Computed values

BaZnSiO4 (P63) was studied in r²SCAN, where its position of the strongest Raman peak equals 410 cm^-1, its % of total integrated Raman intensity in the dominant peak equals 15, its scattering efficiency of the most intense Raman band equals 20 ×10⁻⁹ per cm per sr, its total Raman scattering efficiency equals 140 ×10⁻⁹ per cm per sr and its isotropic average of the electronic dielectric tensor equals 3.01.
Within r²SCAN, L21 Fe$_{2}$MnSi is found to have a position of the strongest Raman peak of 295 cm^-1.
cubic Laves phase UAl$_{2}$ was studied in r²SCAN, where its position of the strongest Raman peak equals 59 cm^-1.
Within r²SCAN, tetragonal Ba$_{3}$Bi$_{2}$O$_{6}$ (I4/mmm) is found to have a position of the strongest Raman peak of 292 cm^-1, a % of total integrated Raman intensity in the dominant peak of 57, a scattering efficiency of the most intense Raman band of 3000 ×10⁻⁹ per cm per sr, a total Raman scattering efficiency of 5300 ×10⁻⁹ per cm per sr and an isotropic average of the electronic dielectric tensor of 5.70.
Within r²SCAN, monoclinic Mg$_{2}$Si$_{2}$As$_{3}$P (C2) is found to have a position of the strongest Raman peak of 150 cm^-1, a % of total integrated Raman intensity in the dominant peak of 19, a scattering efficiency of the most intense Raman band of 370 ×10⁻⁹ per cm per sr, a total Raman scattering efficiency of 2000 ×10⁻⁹ per cm per sr and an isotropic average of the electronic dielectric tensor of 8.46.
Cd4Te2SeS (I-42m) was studied in r²SCAN+rVV10 and r²SCAN, where its position of the strongest Raman peak equals 136 cm^-1, its % of total integrated Raman intensity in the dominant peak equals 73, its scattering efficiency of the most intense Raman band equals 820 ×10⁻⁹ per cm per sr, its total Raman scattering efficiency equals 1100 ×10⁻⁹ per cm per sr and its isotropic average of the electronic dielectric tensor equals 6.89.
Within r²SCAN+rVV10 and r²SCAN, orpiment (As$_{2}$S$_{3}$) is found to have a position of the strongest Raman peak of 359 cm^-1, a % of total integrated Raman intensity in the dominant peak of 28, a scattering efficiency of the most intense Raman band of 3000 ×10⁻⁹ per cm per sr, a total Raman scattering efficiency of 11000 ×10⁻⁹ per cm per sr and an isotropic average of the electronic dielectric tensor of 6.88. In experiments on As2S3 (P21/c), the electronic permittivity is 7.5.
NiAs-type CuSn (P6$_{3}$/mmc) was studied in r²SCAN, where its position of the strongest Raman peak equals 112 cm^-1.